Computed values

Crystal & Functional & m.p. [K] & ΔH_fus (DFT-corrected potential) [kJ/mol] & ΔV_fus/V (interatomic potential with DFT correction) [%] & measured \\
\hline
TiN & PET-MAD corrected by r2SCAN, by thermodynamic integration & 3911 & 126.2 & 25.1 & melting point 2930 °C, or 3203 K (fcc) \\